Computed values

Zr5N6 (C2/m) was studied in r²SCAN, where its reflectivity difference ΔR between polarisations at λ = 633 nm equals 7 points, its average interband ε2 from 800 to 2500 nm equals 7.3, its spectrally averaged (700–1350 nm) volume-normalised absorption of a small nanosphere in water equals 23.5 μm² per μm³ and its spectrally averaged (400–700 nm) volume-normalised absorption of a small nanosphere in water equals 12.4 μm² per μm³.
MnNb3S6 (P6322) was studied in r²SCAN, where its reflectivity difference ΔR between polarisations at λ = 633 nm equals 12 points, its average interband ε2 from 800 to 2500 nm equals 1.6, its spectrally averaged (700–1350 nm) volume-normalised absorption of a small nanosphere in water equals 1.4 μm² per μm³ and its spectrally averaged (400–700 nm) volume-normalised absorption of a small nanosphere in water equals 8.2 μm² per μm³.